DFT results

- monoclinic sodium copper palladium oxide Na₂CuPd₂O₆ (space group C2/m): r2SCAN+U Cu 3d electron count per atom (filled states) 9.2, band center ε_3d − E_VBM of occupied Cu states -3.39 eV, Pd 4d electron count per atom (filled states) 7.9, band center ε_4d − E_VBM of occupied Pd states -3.92 eV, O 2p electron count per atom (filled states) 5.0, band center ε_2p − E_VBM of occupied O states -3.21 eV
- monoclinic Y-Ru-Ga compound YRuGa₂ (space group P2₁/m): DFT (r2SCAN) Ga 4p electron count per atom (filled states) 2.1, occupied Ga 4p band centre relative to E_F -2.93 eV
- monoclinic Tl₅SbS₆ (space group C2/m): r2SCAN+rVV10 Tl 6s electron count per atom (filled states) 1.6, band center ε_6s − E_VBM of occupied Tl states -5.36 eV, Tl 6p electron count per atom (filled states) 1.2, Sb 5s electron count per atom (filled states) 1.9, band center ε_5s − E_VBM of occupied Sb states -8.06 eV, Sb 5p electron count per atom (filled states) 2.3
- monoclinic Na₃Bi₂SbTe₆ (space group C2/m): r2SCAN+rVV10 Te 5s electron count per atom (filled states) 1.8, band center ε_5s − E_VBM of occupied Te states -10.41 eV, Te 5p electron count per atom (filled states) 4.6, band center ε_5p − E_VBM of occupied Te states -1.85 eV
- monoclinic Ta-Nb-Ru compound Ta₂Nb₃Ru₂ (space group C2/m): DFT (r2SCAN) Ta 5d electron count per atom (filled states) 3.8, occupied Ta 5d band centre relative to E_F -2.80 eV, Nb 4d electron count per atom (filled states) 4.2, occupied Nb 4d band centre relative to E_F -2.38 eV, Ru 4d electron count per atom (filled states) 7.2, occupied Ru 4d band centre relative to E_F -3.25 eV
- K2PbSeS (space group P21/m): r2SCAN+rVV10 K 3p electron count per atom (filled states) 6.0, band center ε_3p − E_VBM of occupied K states -13.70 eV, Pb 6s electron count per atom (filled states) 1.8, band center ε_6s − E_VBM of occupied Pb states -7.47 eV, Pb 6p electron count per atom (filled states) 1.9, Se 4p electron count per atom (filled states) 4.9
- rhombohedral Be₂(BO₃)I (space group R3̄c): DFT (r2SCAN) B 2p electron count per atom (filled states) 1.0, band center ε_2p − E_VBM of occupied B states -7.68 eV, O 2p electron count per atom (filled states) 5.0, band center ε_2p − E_VBM of occupied O states -6.43 eV, I 5p electron count per atom (filled states) 5.3, band center ε_5p − E_VBM of occupied I states -1.21 eV
- ZrMnGe (space group Pnma): DFT (r2SCAN) Zr 4d electron count per atom (filled states) 3.2, occupied Zr 4d band centre relative to E_F -2.14 eV, Mn 3d electron count per atom (filled states) 5.6, occupied Mn 3d band centre relative to E_F -2.99 eV, Ge 4s electron count per atom (filled states) 1.4, occupied Ge 4s band centre relative to E_F -9.46 eV